Na3Np2MoN6 (C2/m); DFT (r2SCAN); E_form -0.9 eV/atom
Ti3V2Mo3 (Immm); DFT (r2SCAN); calculated band gap 0.0 eV
CaPr2Te4 (P2/m); r2SCAN+rVV10; volume 37 Å³ per atom
AuIn3As2Te2 (P-4m2); DFT (r2SCAN); lowest optical phonon frequency at Γ (imaginary shown as negative) 15.72 cm⁻¹
a-Ge31In12Se44Si13; r2SCAN+rVV10 (remark: a learned potential made the glass); mass density ρm 4.729 g/cc; Young's modulus 36.026 GPa; average coordination number 3.100; bond length averaged over all bonds 2.498 Å; formation energy -0.206 eV/atom
C6H9N3S2 (P21), (001) plane strained biaxially by -2.4%; rVV10 (remark: doubtful: the cell isn't fully relaxed); electron effective mass 2.10 m₀
fergusonite cerium orthoniobate, at a temperature of 300 K; r2SCAN+U; κL 3.1 W m⁻¹ K⁻¹; κL (isotopically pure) 3.1 W m⁻¹ K⁻¹; lattice thermal conductivity at a grain size of 100 nm 2.5 W m⁻¹ K⁻¹; lattice component of thermal diffusivity 1.3 mm²/s; ρc_v 2.37 MJ/(m³ K); heat-capacity-weighted anharmonic phonon linewidth as a percentage of frequency 3.4
Ba2UBe2P4 (C2/m); DFT (r2SCAN); mean Bader basin volume V_Bader of Ba 27.1 Å^3; mean Bader basin volume V_Bader of U 20.2 Å^3; mean Bader basin volume V_Bader of Be 2.7 Å^3; mean Bader basin volume V_Bader of P 31.1 Å^3
LaAuOSe (P4/nmm); DFT (PBEsol) (remark: without LO-TO splitting); maximum zone-center phonon frequency (no LO-TO splitting) 414 cm⁻¹
Ba2LuRuO6 (Fm-3m); DFT (r2SCAN); electron effective mass 0.82 m₀
Zn2OSe (I-42d), p-type carriers; r2SCAN + spin-orbit coupling (remark: The undoped crystal's own electrons and holes change the coefficient by 10 μV/K or more up to 10¹⁸ per cm³ at 900 K, and the second set's often at heavier doping and lower temperature too. Those values hang on the gap, and on giving electrons and holes the same relaxation time. r2SCAN usually makes a gap too narrow. HSE06 gives these bands a gap of 1.80 eV); 300 K Seebeck coefficient when doped to 1e+18 carriers per cubic centimeter 649 μV/K; 300 K Seebeck coefficient when doped to 1e+19 carriers per cubic centimeter 452 μV/K; 300 K Seebeck coefficient when doped to 1e+20 carriers per cubic centimeter 260 μV/K; 300 K Seebeck coefficient when doped to 1e+21 carriers per cubic centimeter 102 μV/K
zinc ultraphosphate (P21/c); DFT (r2SCAN); hole eff. mass (3° from a) 2.6 m₀; hole mass 3° off the ab-plane normal 8.3 m₀
BaZn(SO4)2 (P-3); DFT (r2SCAN); vibrational free energy at 50 K 88 meV atom⁻¹; vibrational free energy at 100 K 86 meV atom⁻¹; vibrational free energy at 200 K 75 meV atom⁻¹; vibrational free energy at 298 K 58 meV atom⁻¹; vibrational free energy at 600 K -27 meV atom⁻¹; vibrational free energy at 1000 K -191 meV atom⁻¹
Nd2Zn15Ge2 (R-3m); DFT (r2SCAN); Nd 5d orbital occupancy per atom 3.2; Nd 5d-band center vs. EF (occupied states) -2.61 eV; Zn 3d orbital occupancy per atom 10; Zn 3d-band center vs. EF (occupied states) -7.97 eV; Ge 4s orbital occupancy per atom 1.6; Ge 4s-band center vs. EF (occupied states) -8.98 eV
BaAu2Si (I-42d); DFT (r2SCAN); ρλ figure of merit along the worst transport axis 439 ×10⁻¹⁶ Ω m²
HfSnMoO6 (P42nm); DFT (r2SCAN); energy above the ground-state hull 97 meV atom⁻¹; atomization energy per atom 6.08 eV/atom; mass per unit volume 7.47 g/cc; heat of formation with spin-orbit effects included -2.492 eV/atom
HfTiPt6 (P4/mmm); DFT (r2SCAN); CIE L* 82; CIE 1976 a* coordinate -3; b* (CIELAB color) 1; C* 3
TaRh8 (I4/mmm); DFT (PBEsol); volume 14 Å³ per atom
Ca(110)/Sr3GeO(100) interface; r2SCAN+rVV10; minimum interfacial distance 2.33 Å; interface dipole (ID) 1.20 eV
La2NH3 (C2/m); DFT (r2SCAN); average net Bader charge per La atom 1.88 e; average net Bader charge per N atom -1.69 e; average net Bader charge per H atom -0.69 e
ZrV3B4 (Pmm2); DFT (r2SCAN); mean Bader basin volume V_Bader of Zr 12.7 Å^3; mean Bader basin volume V_Bader of V 9.8 Å^3; mean Bader basin volume V_Bader of B 9.8 Å^3
AgSb(SO4)2 (R-3), holes; HSE06 + spin-orbit coupling; 300 K Seebeck coefficient when doped to 1e+18 carriers per cubic centimeter 801 μV/K; 300 K Seebeck coefficient when doped to 1e+19 carriers per cubic centimeter 603 μV/K; 300 K Seebeck coefficient when doped to 1e+20 carriers per cubic centimeter 404 μV/K; 300 K Seebeck coefficient when doped to 1e+21 carriers per cubic centimeter 204 μV/K
LaRuO4F (C2/m); DFT (r2SCAN); volume 18 Å³ per atom
CsCdAsO4 (P21/m); DFT (r2SCAN); effective electron mass at 4° to the a direction 0.37 m₀; electron effective mass along [010] 0.39 m₀; electron effective mass me* at 4° from the (001) normal 0.59 m₀
Na3Sm2SbTe6 (C2/m); r2SCAN+rVV10; E_form -1.2 eV/atom
Ti2CN (P4/mmm), at a temperature of 600 K; DFT (r2SCAN) (remark: metallic, and in good metals electrons carry most of the heat; by r2SCAN, their part is 48 W/(m K) at 300 K; the lattice part leaves out scattering by electrons, so may be too high); lattice thermal conductivity along the a axis 17 W m⁻¹ K⁻¹; phonon thermal conductivity along b 17 W m⁻¹ K⁻¹; κph ∥ c 17 W m⁻¹ K⁻¹
BaPd5Sn3 (Cmcm); DFT (r2SCAN); interband contribution to ε2 at 0.5 eV 79; interband contribution to ε2 at 0.75 eV 55; interband contribution to ε2 at 1 eV 40; interband contribution to ε2 at 1.25 eV 30; interband contribution to ε2 at 1.5 eV 20; interband contribution to ε2 at 2 eV 14
AgScMo2O8 (P-3m1), holes; r2SCAN + spin-orbit coupling (remark: The holes are so heavy that they may hop rather than move in bands, which the calculation assumes); 600 K Seebeck coefficient when doped to 1e+18 carriers per cubic centimeter 858 μV/K; 600 K Seebeck coefficient when doped to 1e+19 carriers per cubic centimeter 659 μV/K; 600 K Seebeck coefficient when doped to 1e+20 carriers per cubic centimeter 461 μV/K; 600 K Seebeck coefficient when doped to 1e+21 carriers per cubic centimeter 260 μV/K
HfZrCN (R3m), (10-14) facet; DFT (r2SCAN); γ_surf 1.7 J m-2
TmNiSb(110)/ZrCoBi(110) heterojunction; r2SCAN+rVV10 with HSE06 band edges (remark: 4f levels left out); Ev(TmNiSb) - Ev(ZrCoBi) 0.526 eV; Ec(TmNiSb) - Ec(ZrCoBi) -0.387 eV
Zr3S2Se2Te2 (P-3m1), (0001) plane strained biaxially by +1%; r2SCAN+D3(BJ); a-axis length 3.846 Å; cell length c 18.76 Å; mass per unit volume 5.189 g/cc; mean NN distance 2.687 Å; shortest S–X distance (X in the first shell) 2.560 Å; d_max from S to its first coordination shell 2.560 Å
V3B7 (C2/m); DFT (r2SCAN); volume 8 Å³ per atom